{"formula": "monoclinic lanthanum oxyorthosilicate", "sg": "No. 14", "case": "O interstitial, in the growth regime where the defect forms most readily", "xc": "r2SCAN with HSE06 band edges", "formation energy with Fermi level at valence band top (charge 0) [eV]": 1.87, "formation energy with Fermi level at valence band top (charge -1) [eV]": 5.04, "formation energy with Fermi level at valence band top (charge -2) [eV]": 7.83}